compound	space group	theory	result
tetragonal Y$_{2}$Pd$_{3}$ZnSi$_{4}$	P$\bar{4}$m2	DFT (r2SCAN)	free-carrier plasma energy without interband screening 5.01 eV; lowest principal unscreened plasma frequency 3.57 eV; lowest plasmon energy ħω_pl 16.74 eV; α$_{s}$ (opaque sample) 43 %; T$_{vis}$ of a 10 nm film 32 %; hyperbolic window width 0.00 eV
monoclinic PdPt$_{8}$B$_{5}$	C2/m	DFT (r2SCAN)	free-carrier plasma energy without interband screening 3.78 eV; lowest principal unscreened plasma frequency 3.38 eV; lowest plasmon energy ħω_pl 22.53 eV; α$_{s}$ (opaque sample) 44 %; T$_{vis}$ of a 10 nm film 28 %; hyperbolic window width 0.00 eV
orthorhombic Rh$_{5}$Ir$_{6}$Cu	Immm	DFT (r2SCAN)	free-carrier plasma energy without interband screening 4.67 eV; lowest principal unscreened plasma frequency 4.29 eV; −Re(ε)/Im(ε) at a wavelength of 633 nm 0.90; α$_{s}$ (opaque sample) 19 %; T$_{vis}$ of a 10 nm film 9 %; hyperbolic window width 0.00 eV
orthorhombic Sr$_{3}$Au$_{2}$Zn$_{3}$	Cmcm	DFT (r2SCAN)	free-carrier plasma energy without interband screening 3.19 eV; lowest principal unscreened plasma frequency 2.22 eV; lowest plasmon energy ħω_pl 8.91 eV; −Re(ε)/Im(ε) at a wavelength of 633 nm 1.2; α$_{s}$ (opaque sample) 30 %; T$_{vis}$ of a 10 nm film 45 %